Simulation summary

Within SevenNet-l3i5 (machine-learned potential), orthorhombic Ba3Ti2O7 [Imm2] is found to have a conventional cell volume (Z = 2) of 357.3 Å³.
Within revTPSS, MnRu4 [R-3m] is found to have a conventional cell volume (hexagonal axes, 15 atoms) of 192.7 Å³ and a volume per atom of 12.84 Å³.
1T-HfSe2 [P-3m1] was studied in vdW-DF3-opt1, where its conventional cell volume equals 73.51 Å³, its number of atoms in the cell equals 3 and its volume per atom equals 24.50 Å³.
Within AM05, C15 ScIr2 [Fd-3m] is found to have a conventional cell volume of 391.0 Å³ and a number of formula units Z of 8.
monoclinic Sc2TiPd3 [P2/m] was studied in HSE06, where its conventional cell volume (Z = 1) equals 104.4 Å³.
Within HSE06, orthorhombic WV3N4 [Cmm2] is found to have a conventional cell volume of 139.9 Å³ and a number of atoms in the cell of 16.
tetragonal Be2GeSiP4 [I-4] was studied in r2SCAN, where its conventional cell volume equals 273.2 Å³ and its number of formula units Z equals 2.
tetragonal K2CdGe2F12 [I-4] was studied in r2SCAN, where its conventional cell volume (Z = 2) equals 562.0 Å³ and its volume per atom equals 16.53 Å³.
Within r2SCAN+U, tetragonal CuMgNiF6 [P42nm] is found to have a conventional cell volume (Z = 2) of 198.7 Å³.
Within PET-MAD-S 1.6 (machine-learned potential), cubic Ca2ScSbO6 [Fm-3m] is found to have a conventional cell volume of 507.1 Å³ and a number of formula units Z of 4.
orthorhombic Ba2CaF6 [Immm] was studied in WC, where its conventional cell volume equals 312.8 Å³ and its number of formula units Z equals 2.
Within SevenNet-0 (machine-learned potential), Y2O3 [P21/m] is found to have a conventional cell volume (Z = 4) of 282.1 Å³.